## HgAg2GeTeS3 (P1), element: Ge
r2SCAN+rVV10, harmonic results
lowest zone-center optical phonon frequency from r2SCAN (imaginary modes shown as negative): 30 cm⁻¹
highest optical phonon frequency at the Gamma point calculated with r2SCAN without LO/TO splitting: 362 cm⁻¹
lowest phonon frequency at cell-doubling wave vectors from r2SCAN (negative values denote imaginary modes): 18 cm⁻¹
wavenumber of the largest imaginary mode at the r²SCAN level (written as negative, 0 if absent): 0 cm⁻¹
highest lattice vibrational frequency from the r2SCAN meta-GGA: 381 cm⁻¹
phonon DOS centroid (r2SCAN): 154 cm⁻¹

## PdSO4 (C2/c)
r2SCAN, harmonic results
lowest zone-center optical phonon frequency from r2SCAN (imaginary modes shown as negative): 103 cm⁻¹
highest optical phonon frequency at the Gamma point calculated with r2SCAN without LO/TO splitting: 1140 cm⁻¹
lowest phonon frequency at cell-doubling wave vectors from r2SCAN (negative values denote imaginary modes): 16 cm⁻¹
wavenumber of the largest imaginary mode at the r²SCAN level (written as negative, 0 if absent): 0 cm⁻¹
highest lattice vibrational frequency from the r2SCAN meta-GGA: 1158 cm⁻¹
phonon DOS centroid (r2SCAN): 493 cm⁻¹

## Ru2Mo (C2/m)
r2SCAN, harmonic results
lowest zone-center optical phonon frequency from r2SCAN (imaginary modes shown as negative): 101 cm⁻¹
highest optical phonon frequency at the Gamma point calculated with r2SCAN without LO/TO splitting: 252 cm⁻¹
lowest phonon frequency at cell-doubling wave vectors from r2SCAN (negative values denote imaginary modes): 78 cm⁻¹
wavenumber of the largest imaginary mode at the r²SCAN level (written as negative, 0 if absent): 0 cm⁻¹
highest lattice vibrational frequency from the r2SCAN meta-GGA: 253 cm⁻¹
phonon DOS centroid (r2SCAN): 176 cm⁻¹

## Ta3LiB8 (P6/mmm), element: Li
r2SCAN, harmonic results
lowest zone-center optical phonon frequency from r2SCAN (imaginary modes shown as negative): 78 cm⁻¹
highest optical phonon frequency at the Gamma point calculated with r2SCAN without LO/TO splitting: 866 cm⁻¹
lowest phonon frequency at cell-doubling wave vectors from r2SCAN (negative values denote imaginary modes): 24 cm⁻¹
wavenumber of the largest imaginary mode at the r²SCAN level (written as negative, 0 if absent): 0 cm⁻¹
highest lattice vibrational frequency from the r2SCAN meta-GGA: 873 cm⁻¹
phonon DOS centroid (r2SCAN): 485 cm⁻¹

## Cu6Ca2As5 (I4/mmm)
r2SCAN, harmonic results
lowest zone-center optical phonon frequency from r2SCAN (imaginary modes shown as negative): -49 cm⁻¹
highest optical phonon frequency at the Gamma point calculated with r2SCAN without LO/TO splitting: 223 cm⁻¹
lowest phonon frequency at cell-doubling wave vectors from r2SCAN (negative values denote imaginary modes): -53 cm⁻¹
wavenumber of the largest imaginary mode at the r²SCAN level (written as negative, 0 if absent): -53 cm⁻¹
highest lattice vibrational frequency from the r2SCAN meta-GGA: 231 cm⁻¹

## AlCu4Dy (P-6m2)
r2SCAN, harmonic results
lowest zone-center optical phonon frequency from r2SCAN (imaginary modes shown as negative): -27 cm⁻¹
highest optical phonon frequency at the Gamma point calculated with r2SCAN without LO/TO splitting: 344 cm⁻¹
lowest phonon frequency at cell-doubling wave vectors from r2SCAN (negative values denote imaginary modes): 32 cm⁻¹
wavenumber of the largest imaginary mode at the r²SCAN level (written as negative, 0 if absent): -27 cm⁻¹
highest lattice vibrational frequency from the r2SCAN meta-GGA: 344 cm⁻¹

## Li2SiO3 (Cmc2_1)
r2SCAN, harmonic results
lowest zone-center optical phonon frequency from r2SCAN (imaginary modes shown as negative): 210 cm⁻¹
highest optical phonon frequency at the Gamma point calculated with r2SCAN without LO/TO splitting: 1036 cm⁻¹
lowest phonon frequency at cell-doubling wave vectors from r2SCAN (negative values denote imaginary modes): 119 cm⁻¹
wavenumber of the largest imaginary mode at the r²SCAN level (written as negative, 0 if absent): 0 cm⁻¹
highest lattice vibrational frequency from the r2SCAN meta-GGA: 1147 cm⁻¹
phonon DOS centroid (r2SCAN): 488 cm⁻¹